Calculated properties

Q: What does PET-MAD-S 1.6 (machine-learned potential) give for NbTiSiGe in #47?
A: The unit cell volume is 63.27 Å³ and the number of atoms in the cell is 4.

Q: What does r²SCAN give for BaCaHg2F8 in #119?
A: The volume of the unit cell is 367.7 Å³, the number of formula units Z is 2 and the volume per atom is 15.32 Å³.

Task: estimate the GGA-PBEsol result for AgZn2Sn in #216.
Answer: conventional cell volume (Z = 4) 292.6 Å³

Task: estimate the r²SCAN+D3(BJ)-ATM result for low-cristobalite aluminium orthophosphate.
Answer: unit cell volume 336.1 Å³ and number of formula units Z 4

Task: estimate the r²SCAN+rVV10 result for GdSbO4 in I41/a.
Answer: cell volume V 308.6 Å³, number of atoms in the cell 24 and volume per atom 12.86 Å³

Q: What does r²SCAN give for CoFeN2 in #160?
A: The unit cell volume (hexagonal axes, Z = 3) is 122.8 Å³ and the volume per atom is 10.23 Å³.

Q: What does HSE give for ScRhPtZn in #216?
A: The volume of the unit cell (Z = 4) is 243.6 Å³.

Q: What does r²SCANh give for enargite-type copper(I) tetrathiophosphate?
A: The unit cell volume is 275.4 Å³ and the number of atoms in the cell is 16.